BEEF-vdW predicts that Ba3Sr3Mg3ZnHg2N3 [Pmmm] has a conventional cell volume of 407.3 Å³ and a number of atoms in the cell of 15.